[r2SCAN+rVV10] KTl2NbO4 in Pmn21: electric field gradient (EFG) Vzz at niobium nuclei = -1.88 ×10²¹ V/m², η of the EFG at Nb = 0.14, Nb quadrupolar coupling constant CQ (absolute value) = 14.5 MHz, position of the highest-frequency peak in the niobium NQR spectrum = 2.42 MHz
[r²SCAN] Ag5Al3 in C2/m: bulk modulus K = 106 GPa
[r²SCAN] NiPt6Ti in P4/mmm: magnetic moment = 0.00 μB per atom
[r2SCAN+rVV10] Al2PSb in I-42d, (0 0 1) surface, terminated by a half layer of Al over SbP: shift of the outer Al atoms toward the vacuum, relative to the slab midplane = -1.64 angstrom